formula; symmetry; theory; result
MgCN2; R-3m; DFT-LDA; "cell volume (hexagonal axes) 124.9 Å³; number of atoms in the cell 12"
ordered Nb₀.₅Ta₀.₅C; P4/mmm, #123; rSCAN; "cell volume 44.97 Å³; number of atoms in the cell 4; volume per atom 11.24 Å³"